First-principles data

| formula | symmetry | theory | remark | net moment [μB/formula unit] |
|---|---|---|---|---|
| Gd2Mn2O7 | C2/m | MS-B86bl | another spin order may be lower | 20.00 |
| WFe2 | P63/mmc | r2SCAN meta-GGA | - | 5.19 |